Computed values

We ran r²SCAN on zinc-blende CdSe (F-43m) and found that its volume of the unit cell is 230.7 Å³ and its number of formula units Z is 4.